Calculated properties

formula, symmetry, method, result
MgZnSe2, R3m, LDA, cell volume V (hexagonal axes) 283.0 Å³; number of atoms in the cell 12; volume per atom 23.59 Å³
HfAg, P4/nmm, BLYP, cell volume V (Z = 2) 82.60 Å³
KAg2PS4, I-42m, HSE06, cell volume V 370.1 Å³; number of atoms in the cell 16
TiRuO4, Cmmm, MACE-MPA-0 (machine-learned potential), cell volume V (12 atoms) 131.3 Å³
Rb2Ga2O(OH)6, Aea2, r2SCAN, cell volume V 841.2 Å³; number of formula units Z 4
Ti4RuCu, P4/mmm, r2SCAN, cell volume V 91.61 Å³; number of atoms in the cell 6; volume per atom 15.27 Å³
Zr2Mo3Ir, R-3m, HSE06, cell volume V (hexagonal axes) 315.8 Å³; number of atoms in the cell 18
Zr2MoAu, P4/mmm, r2SCAN+SOC, cell volume V (4 atoms) 76.52 Å³
Ce2AgAuSi2, P3m1, r2SCAN, cell volume V (6 atoms) 134.9 Å³
Y5Si2Te, I4/mcm, r2SCAN, cell volume V (32 atoms) 824.0 Å³
Zr2SnTiO8, I-42m, r2SCAN, cell volume V (24 atoms) 264.5 Å³; volume per atom 11.02 Å³
ordered Sc0.6In0.4N, C2/m, PET-OMAD-S (machine-learned potential), cell volume V 234.3 Å³; number of atoms in the cell 20; volume per atom 11.71 Å³